r²SCAN predicts that Sc13Al2 in P-1 has a mean Bader basin volume (Sc) of 20.7 Å³ and a mean Bader basin volume (Al) of 39.3 Å³. r²SCAN predicts that Sr$_5$Ta$_4$O$_{15}$ in P-3c1, #165 (remark: without LO-TO splitting) has a top optical phonon of 876 cm-1. r2SCAN+rVV10 gives CdC$_6$H$_9$N$_9$·3H$_2$O in Cc, #9 an energy of formation of -0.28 eV/atom. r2SCAN+U predicts that LiNp$_2$F$_8$ in C2/m, #12 has a mean Bader basin volume (Li) of 3.6 Å³, a mean Bader basin volume (Np) of 16.5 Å³ and a mean Bader basin volume (F) of 15.1 Å³. r2SCAN+rVV10 shifted to the HSE06 gap predicts that Y2SeS2 in Immm has an onset of direct absorption at 1 per μm of 3.13 eV, a computed onset above band gap of 0.45 eV, an onset of direct absorption at 10 per μm of 3.55 eV, a direct absorption at 589 nm of 0.00 per μm and an efficiency of an ideal solar cell 0.5 μm thick by direct absorption of 2.6 %. r²SCAN predicts that ScMn$_6$Al$_2$Ge$_4$ in P-6m2, #187 (AFM stacking of FM (0001) layers) has a net moment of 0.00 μB/atom. r²SCAN gives H$_{i}$-S$_{O}$ in monoclinic Ga$_2$O$_3$ (remark: S_O–H_i(+5) may not be converged; the host may rearrange around S_O–H_i(+5)) a transition level above valence band (+5/+3) of 0.00 eV. r2SCAN+rVV10 with dielectric-dependent hybrid r2SCAN band edges predicts that cubic GaP(100)/cubic AlP(100), lattice match 2 has a valence offset (film less substrate) of 0.71 eV. Experimentally, the interface of AlP with GaP (zincblende) has a valence band offset of 0.55 eV (GaP's edge is the higher).